Q: What does DFT (r2SCAN) give for the (1 0 3) face of LaPd₂Al₂ in P4/nmm (terminated by PdAl over PdAl and 2 La)?
A: The tensile surface stress averaged over directions is 0.8 N/m.

Q: What does DFT (r2SCAN) give for the (0 0 1) face of CaLaZn₃ in Cmcm (terminated by CaLaZn₃ over CaLaZn₃)?
A: The tensile surface stress averaged over directions is 0.2 N/m.